Computed values

According to r²SCAN, Ga2Si2O7 (P21/c) has an entropy of lattice vibrations at 50 K of 8 J/(mol K), an entropy of lattice vibrations at 100 K of 34 J/(mol K), an entropy of lattice vibrations at 200 K of 102 J/(mol K), an entropy of lattice vibrations at 298 K of 165 J/(mol K), an entropy of lattice vibrations at 600 K of 312 J/(mol K) and an entropy of lattice vibrations at 1000 K of 441 J/(mol K). At the r²SCAN level, Ti3Pt4Sb4 (I-42m) shows an entropy of lattice vibrations at 50 K of 41 J/(mol K), an entropy of lattice vibrations at 100 K of 129 J/(mol K), an entropy of lattice vibrations at 200 K of 276 J/(mol K), an entropy of lattice vibrations at 298 K of 376 J/(mol K), an entropy of lattice vibrations at 600 K of 562 J/(mol K) and an entropy of lattice vibrations at 1000 K of 701 J/(mol K). According to r²SCAN, kagome FeSn (P6/mmm) has an entropy of lattice vibrations at 50 K of 7.2 J/(mol K), an entropy of lattice vibrations at 100 K of 23.8 J/(mol K), an entropy of lattice vibrations at 200 K of 51.0 J/(mol K), an entropy of lattice vibrations at 298 K of 69.4 J/(mol K), an entropy of lattice vibrations at 600 K of 103.2 J/(mol K) and an entropy of lattice vibrations at 1000 K of 128.4 J/(mol K). According to r²SCAN+rVV10, C5H8F4N2O (C2/c) has an entropy of lattice vibrations at 50 K of 36 J/(mol K), an entropy of lattice vibrations at 100 K of 88 J/(mol K), an entropy of lattice vibrations at 200 K of 174 J/(mol K), an entropy of lattice vibrations at 298 K of 244 J/(mol K), an entropy of lattice vibrations at 600 K of 426 J/(mol K) and an entropy of lattice vibrations at 1000 K of 610 J/(mol K). At the r²SCAN level, Sr3NF3 (Pm-3m) shows an entropy of lattice vibrations at 50 K of 18.9 J/(mol K), an entropy of lattice vibrations at 100 K of 67.9 J/(mol K), an entropy of lattice vibrations at 200 K of 154.7 J/(mol K), an entropy of lattice vibrations at 298 K of 215.6 J/(mol K), an entropy of lattice vibrations at 600 K of 332.5 J/(mol K) and an entropy of lattice vibrations at 1000 K of 420.0 J/(mol K). According to r²SCAN, LaNiP (P63/mmc) has an entropy of lattice vibrations at 50 K of 9.3 J/(mol K), an entropy of lattice vibrations at 100 K of 33.3 J/(mol K), an entropy of lattice vibrations at 200 K of 72.9 J/(mol K), an entropy of lattice vibrations at 298 K of 99.9 J/(mol K), an entropy of lattice vibrations at 600 K of 150.3 J/(mol K) and an entropy of lattice vibrations at 1000 K of 188.1 J/(mol K). According to r²SCAN, Mg2TiSiN4 (Pmn21) has an entropy of lattice vibrations at 50 K of 2.4 J/(mol K), an entropy of lattice vibrations at 100 K of 14.4 J/(mol K), an entropy of lattice vibrations at 200 K of 56.0 J/(mol K), an entropy of lattice vibrations at 298 K of 100.8 J/(mol K), an entropy of lattice vibrations at 600 K of 209.6 J/(mol K) and an entropy of lattice vibrations at 1000 K of 304.0 J/(mol K). According to r²SCAN, monazite-type calcium sulfate (CaSO4) has an entropy of lattice vibrations at 50 K of 6.6 J/(mol K), an entropy of lattice vibrations at 100 K of 27.6 J/(mol K), an entropy of lattice vibrations at 200 K of 71.4 J/(mol K), an entropy of lattice vibrations at 298 K of 106.8 J/(mol K), an entropy of lattice vibrations at 600 K of 186.6 J/(mol K) and an entropy of lattice vibrations at 1000 K of 255.6 J/(mol K). As measured, CaSO4 (insoluble form, Cmcm) has a standard entropy of 106.7 J/(mol K) (298 K).